r2SCAN with HSE06 band edges gives N vacancy in Ca3PN (Pm-3m) (in the growth that favours it most) (remark: further charges may be stable; The perfect crystal gains by a distortion that a defect or a carrier set off in another calculation, so it is probably unstable at 0 K, and these numbers are for the undistorted form) a ΔEf(q = +3) with the Fermi energy at the VBM of -0.91 eV, a ΔEf(q = +2) with the Fermi energy at the VBM of -1.17 eV, a ΔEf(q = +1) with the Fermi energy at the VBM of -0.26 eV and a ΔEf(q = 0) with the Fermi energy at the VBM of 1.37 eV.
r2SCAN+rVV10 with HSE06 band edges gives a S-for-Se substitution in Sb4(P2Se6)3 (P2_1/c, no. 14) (Wyckoff site 4e at 0.43, 0.14, 0.38, growth conditions giving the lowest defect formation energy) a ΔEf(q = 0) with the Fermi energy at the VBM of -0.02 eV.
r2SCAN with HSE06 band edges gives a missing B atom in magnesium boride (MgB7) (Imma, no. 74) (8h position, fractional coordinates 0, 0.08, 0.18, optimal growth conditions for forming this defect) a ΔEf(q = +2) with the Fermi energy at the VBM of 2.49 eV.
r2SCAN+rVV10 with HSE06 band edges gives a missing Si atom in Ag2CdSiTe2Se2 (C2, no. 5) (Δμ at the growth limit of lowest defect ΔHf) a ΔEf(q = +2) with the Fermi energy at the VBM of 1.37 eV, a ΔEf(q = +1) with the Fermi energy at the VBM of 2.23 eV, a ΔEf(q = 0) with the Fermi energy at the VBM of 2.07 eV, a ΔEf(q = -2) with the Fermi energy at the VBM of 3.94 eV and a ΔEf(q = -3) with the Fermi energy at the VBM of 5.29 eV.
r2SCAN with HSE06 band edges predicts that F on the O site in TmMoO4F (C2/m, no. 12) (4i site at (0.26, 0, 0.45), under the growth conditions most favorable for the defect) (remark: further charges may be stable) has a ΔEf(q = +1) with the Fermi energy at the VBM of -2.06 eV and a ΔEf(q = 0) with the Fermi energy at the VBM of 1.79 eV.
r2SCAN with HSE06 band edges gives an O interstitial in As2O5 (P2_12_12_1, no. 19) (chemical potentials set by the host's decomposition products) (remark: further charges may be stable) a ΔEf(q = 0) with the Fermi energy at the VBM of 3.30 eV, a ΔEf(q = -1) with the Fermi energy at the VBM of 6.30 eV and a ΔEf(q = -2) with the Fermi energy at the VBM of 10.22 eV.
r2SCAN with HSE06 band edges predicts that In on the La site in orthorhombic LaInO3 (Δμ at the growth limit of lowest defect ΔHf) has a ΔEf(q = -1) with the Fermi energy at the VBM of 4.70 eV and a ΔEf(q = -2) with the Fermi energy at the VBM of 8.09 eV.
r2SCAN with HSE06 band edges predicts that the Li interstitial in Bi5O7(NO3) (P2_1/c, no. 14) (chemical potentials set by the host's decomposition products) (remark: further charges may be stable) has a ΔEf(q = +1) with the Fermi energy at the VBM of -0.80 eV.